Task: estimate the DFT (r2SCAN) result for CaAgScF₆ (P4₂nm, tetragonal).
Answer: max. polar LO freq. 564 cm⁻¹

Q: What does r²SCAN+U and HSE06 give for BaCoP₂O₇ (P-1, triclinic)?
A: The max. polar LO freq. is 1260 cm⁻¹.